Simulation summary

r2SCAN+U gives MgNi2F6 (space group P42/mnm) (temperature: 300, grain: 20) a four-phonon contribution to the total scattering rate of heat-carrying phonons at 300 K (BTE, r2SCAN+U) of 7.3 % and a Λ$_{50}$ (r2SCAN+U phonon BTE, 300 K) of 29.4 nm. r2SCAN+U predicts that CuLiO$_2$ (space group #14) has a four-phonon contribution to the total scattering rate of heat-carrying phonons at 300 K (BTE, r2SCAN+U) of 17.8 %.